First-principles data

| formula | symmetry | theory | result |
|---|---|---|---|
| tetragonal Zr2FeIr2CoGa2 | P-4m2, tetragonal | LDA | unit cell volume 114.5 Å³; number of formula units Z 1 |
| tetragonal PuSbOSe2 | P4/nmm, tetragonal | r2SCAN+rVV10 | unit cell volume (10 atoms) 223.1 Å³; volume per atom 22.31 Å³ |